formula & space group & case & method & remark & ΔH$_{f}$ [eV atom⁻¹] & experimental value \\
\hline
Be3Mg2CdSe6 & C2 & - & DFT-PBEsol & - & -0.83 & - \\
Sr2Au6Si3 & R-3c & no spin & DFT-r2SCAN & - & -0.47 & - \\
nickel aluminum germanide (Ni$_{5}$Al$_{3}$Ge$_{2}$) & No. 63 & - & DFT-r2SCAN & - & -0.47 & - \\
calcium yttrium titanium oxide (Ca$_{2}$Y$_{3}$TiO$_{8}$) & No. 8 & - & MACE-MPA-0 (machine-learned potential) & - & -3.34 & - \\
lithium zirconium nitride (Li$_{2}$Zr$_{5}$N$_{7}$) & No. 139 & - & DFT-PBEsol & - & -1.58 & - \\
Ba2SrTlO & P4/mmm & - & MS-PBEl & - & -1.25 & - \\
La-Au-Sn compound La$_{2}$Au$_{3}$Sn & No. 25 & - & DFT-r2SCAN & - & -0.90 & - \\
C15H17N3O3S & P-1 & - & r²SCAN+rVV10 & - & -0.17 & - \\
C$_{32}$H$_{24}$N$_{2}$O$_{2}$ & No. 2 & - & r²SCAN+rVV10 & - & -0.05 & - \\
Ge$_{3}$Si$_{2}$C & No. 156 & - & SevenNet-0 (machine-learned potential) & doubtful: it relaxed to a cell whose proportions differ from the given one's by over 8% & 0.32 & - \\
SrNb2O6 & P21/c & - & MS1 & doubtful: it includes the strain energy of another functional's geometry & -3.01 & - \\
Ba2AgBiTi4O12 & Amm2 & - & DFT-r2SCAN & - & -2.86 & - \\
C$_{13}$H$_{14}$N$_{6}$O$_{2}$ & No. 2 & - & r²SCAN+rVV10 & - & -0.10 & - \\
SbAs$_{3}$Se$_{6}$ & No. 2 & - & r²SCAN+rVV10 & - & -0.17 & - \\
zinc-blende InP & F-43m & - & DFT-r2SCAN & - & -0.38 & formation enthalpy -88.7 kJ/mol (298 K) \\
In$_{2}$Al$_{3}$AsBi$_{4}$ & No. 160 & - & r²SCAN+SOC & - & -0.04 & - \\
ordered Ti$_{2}$Al$_{0.5}$Ga$_{0.5}$O & No. 187 & SL with (m, n) = (1, 1) & DFT-HSE06 & - & -1.52 & - \\
K$_{2}$PdF$_{4}$ (potassium tetrafluoropalladate(II)) & No. 12 & - & r²SCAN+rVV10 & - & -2.41 & - \\
Pt-Cu compound Pt$_{5}$Cu & No. 189 & - & vdW-DF2 & doubtful: it includes the strain energy of another functional's geometry & 0.15 & - \\
Mg-Pd-Pt compound Mg$_{4}$Pd$_{2}$Pt & No. 166 & - & DFT-r2SCAN & - & -0.65 & - \\
weissbergite (thallium antimony sulfide) & No. 2 & - & r²SCAN+rVV10 & - & -0.42 & - \\
Ba2Ag6As5 & I4/mmm & - & DFT-r2SCAN & - & -0.44 & - \\
Mg-Y-Sc-In compound MgYScIn & No. 216 & - & DFT-PBEsol & - & -0.35 & - \\
scandium titanium nitride (Sc$_{8}$Ti$_{10}$N$_{21}$) & No. 8 & - & DFT-r2SCAN & - & -1.85 & - \\